Simulation summary

Crystal  Space group  System  Method  Remark  Result
cubic Sc2O3  Ia-3  Al on Sc's site next to N on O's site  PBE0  Al_Sc–N_O(+5) can rearrange into a lower defect; the host may rearrange around Al_Sc–N_O(+5)  transition level above valence band (+5/+4) 0.63 eV
frankdicksonite (barium difluoride)  -  fluorine vacancy (V_F)  HSE  -  transition level above valence band (+1/0) 7.04 eV; transition level below conduction band (+1/0) 1.72 eV; transition level above valence band (0/-1) 8.36 eV; transition level below conduction band (0/-1) 0.40 eV
orthorhombic RbLiHfS3  Cmcm, no. 63  magnesium at the lithium position (Mg_Li)  HSE  further charges may be stable  transition level above valence band (+1/0) 2.50 eV; transition level below conduction band (+1/0) 0.02 eV
baddeleyite-type hafnium(IV) oxide  -  hydrogen-scandium pair (H_i–Sc_Hf)  HSE  -  transition level above valence band (+1/0) 0.32 eV; transition level below conduction band (+1/0) 5.36 eV; transition level above valence band (0/-2) 4.37 eV; transition level below conduction band (0/-2) 1.32 eV
tetragonal lutetium orthotantalate  I41/a, no. 88  interstitial tantalum (Ta_i)  DD-RSH-CAM  further charges may be stable; From another starting structure this defect rearranged the whole cell, so a lower form exists, its energies are upper limits, and its levels may be wrong  transition level above valence band (0/-1) 5.75 eV; transition level below conduction band (0/-1) 1.48 eV
cubic lanthanum zirconium oxide  Fd-3m, no. 227  magnesium at the lanthanum position (Mg_La)  r2SCAN with HSE06 band edges  further charges may be stable  transition level above valence band (0/-1) 0.82 eV; transition level below conduction band (0/-1) 4.78 eV
orthorhombic strontium thioindate  Fddd, no. 70  indium-on-strontium antisite defect (In_Sr), crystallographic site 16f, atomic coordinates (0.12, 0.37, 0.12)  HSE  -  transition level above valence band (+1/0) 1.45 eV; transition level below conduction band (+1/0) 1.77 eV; transition level above valence band (0/-1) 1.71 eV; transition level below conduction band (0/-1) 1.50 eV
tetragonal Mg5SeS4  I4/mmm, no. 139  interstitial selenium (Se_i)  DD-RSH-CAM  -  transition level above valence band (+2/+1) 0.53 eV; transition level below conduction band (+2/+1) 3.58 eV; transition level above valence band (+1/0) 1.04 eV; transition level below conduction band (+1/0) 3.07 eV; transition level above valence band (0/-2) 3.86 eV; transition level below conduction band (0/-2) 0.25 eV
monoclinic Mg2Sn2As3P  C2, no. 5  magnesium vacancy (V_Mg)  DD-RSH-CAM  further charges may be stable  transition level above valence band (+2/+1) 0.52 eV; transition level below conduction band (+2/+1) 1.12 eV; transition level above valence band (+1/0) 0.70 eV; transition level below conduction band (+1/0) 0.94 eV; transition level above valence band (0/-2) 0.80 eV; transition level below conduction band (0/-2) 0.84 eV
1T-HfS2  P-3m1  Nb on Hf's site  r2SCAN+rVV10 with HSE06 band edges  -  transition level above valence band (+1/0) 1.06 eV; transition level below conduction band (+1/0) 0.79 eV; transition level above valence band (0/-1) 1.41 eV; transition level below conduction band (0/-1) 0.45 eV
beta-trisilicon tetranitride  -  platinum at the silicon position (Pt_Si)  HSE  -  transition level above valence band (-2/-3) 3.64 eV; transition level below conduction band (-2/-3) 2.13 eV; transition level above valence band (-3/-4) 4.41 eV; transition level below conduction band (-3/-4) 1.36 eV
trigonal TlPt2Se3  P-3m1, no. 164  arsenic at the selenium position (As_Se)  r2SCAN with HSE06 band edges  -  transition level above valence band (+1/0) 0.00 eV; transition level below conduction band (+1/0) 0.99 eV; transition level above valence band (0/-1) 0.23 eV; transition level below conduction band (0/-1) 0.76 eV
kesterite Ag2ZnGeS4  -  zinc-on-silver antisite defect (Zn_Ag), on the 2a site, fractional coordinates 0, 0, 0  HSE  further charges may be stable  transition level above valence band (+1/0) 2.13 eV; transition level below conduction band (+1/0) 0.03 eV
tetragonal CuZn2AlS4  I-42m, no. 121  sulfur vacancy (V_S)  r2SCAN with HSE06 band edges  -  transition level above valence band (+2/0) 0.91 eV; transition level below conduction band (+2/0) 2.18 eV; transition level above valence band (0/-1) 2.36 eV; transition level below conduction band (0/-1) 0.72 eV; transition level above valence band (-1/-2) 2.92 eV; transition level below conduction band (-1/-2) 0.16 eV
α-quartz silicon(IV) oxide  P3221, no. 154  hydrogen-nitrogen pair (H_i–N_O)  PBE0  N_O–H_i(-2) is lower with its parts further apart  transition level above valence band (0/-2) 7.84 eV
Cu2HgSiSe2S2  Fmm2  Cu vacancy  HSE  -  transition level above valence band (0/-1) 0.04 eV; transition level below conduction band (0/-1) 1.28 eV